First-principles data

A sheet of beta-GaSe (space group P63/mmc) (number of layers: 2) was studied in PBE+D3(BJ), where its cleavage energy Ecl equals 0.30 J m⁻². Within rev-vdW-DF2, a sheet of rhombohedral GeSe (space group R3m) (layer count 1) is found to have a cleavage energy Ecl of 0.49 J m⁻². A sheet of NiPS3 (space group C2/m) (layer count 1) was studied in PBE+D3(BJ) (remark: not the ground state), where its cleavage energy Ecl equals 0.37 J m⁻². A sheet of epsilon-GaTe (number of layers: 2) was studied in PBE+D3(BJ) (remark: doubtful: differences from other cells or methods may come from unequal k-meshes, smearings or other settings), where its cleavage energy Ecl equals 0.32 J m⁻². Within PBE+D3, a sheet of tetradymite-type Bi2SeTe2 (space group R-3m) (3 layers) is found to have a cleavage energy Ecl of 0.34 J m⁻². A sheet of SiC (space group P-6m2) (number of layers: 4) was studied in LDA, where its cleavage energy Ecl equals 0.43 J m⁻². Within SevenNet-l3i5+D3(BJ) (machine-learned potential), a sheet of BiAsSe2Te (space group R3m) (number of layers: 2) is found to have a cleavage energy Ecl of 0.34 J m⁻². A sheet of SnBiSbS4 (space group R3m) (number of layers: 2) was studied in rev-vdW-DF2, where its cleavage energy Ecl equals 0.32 J m⁻². Within rev-vdW-DF2, a sheet of C (space group R-3m) (number of layers: 4) is found to have a cleavage energy Ecl of 0.39 J m⁻². Within SevenNet-l3i5+D3(BJ) (machine-learned potential), a sheet of AlSe (space group C2/m) (number of layers: 4) is found to have a cleavage energy Ecl of 0.31 J m⁻². Within PBE+D3(BJ), a sheet of MgSn5O6 (space group Cm) (number of layers: 2) is found to have a cleavage energy Ecl of 0.52 J m⁻². Within MACE-MPA-0+D3(BJ) (machine-learned potential), a sheet of ordered GaTe0.5Se0.5 (space group P3m1) (number of layers: 4) is found to have a cleavage energy Ecl of 0.37 J m⁻². A sheet of 3R-MoSSe (space group R3m) (layer count 1) was studied in PET-MAD-S 1.6+D3(BJ) (machine-learned potential), where its cleavage energy Ecl equals 0.46 J m⁻². A sheet of NbSe2 (space group P63/mmc) (number of layers: 2) was studied in PBE+D3(BJ), where its cleavage energy Ecl equals 0.67 J m⁻². Within r2SCAN+rVV10, a sheet of ordered Mo0.5W0.5Te2 (space group C2/m) (layer count 1) is found to have a cleavage energy Ecl of 0.37 J m⁻². Within LDA, a sheet of BN (space group P-6m2) (number of layers: 5) is found to have a cleavage energy Ecl of 0.16 J m⁻².